Simulation summary

With r2SCAN, we obtain for In2Ge2O7 (#227) a unit-cell volume of 923.5 Å³ and a number of atoms in the cell of 88.

Calculations on AgIO3 (#173) with PBE yield a unit-cell volume (10 atoms) of 177.6 Å³.

Calculations on PtNbSi (#129) with rMS-RPBEl yield a unit-cell volume of 92.43 Å³ and a number of atoms in the cell of 6.

With SevenNet-l3i5 (machine-learned potential), we obtain for ordered Hf0.5Zr0.5O2 (#4) a unit-cell volume (12 atoms) of 143.5 Å³.

Calculations on Sn2Ge3Se2Te3 (#160) with PBEsol yield a unit-cell volume (hexagonal axes, 30 atoms) of 786.0 Å³ and a volume per atom of 26.20 Å³.

With PBE, we obtain for cubic CdF2 a unit-cell volume of 164.5 Å³ and a number of atoms in the cell of 12.

Calculations on cubic double perovskite WZnSr2O6 with MACE-MPA-0 (machine-learned potential) yield a unit-cell volume (40 atoms) of 524.1 Å³ and a volume per atom of 13.10 Å³.

Calculations on ZnGaInO4 (#160) with PBEsol yield a unit-cell volume (hexagonal axes, 21 atoms) of 245.0 Å³.

With HSE06+D3, we obtain for PdO2 (#166) a unit-cell volume (hexagonal axes, Z = 3) of 104.3 Å³.

Calculations on NiSrBN (#129) with r2SCAN yield a unit-cell volume of 105.2 Å³, a number of formula units Z of 2 and a volume per atom of 13.15 Å³.

With LDA, we obtain for Ta2AgLiO6 (#146) a unit-cell volume (hexagonal axes, Z = 3) of 333.1 Å³.

Calculations on Li5Si (#189) with PBEsol yield a unit-cell volume (Z = 1) of 92.95 Å³ and a volume per atom of 15.49 Å³.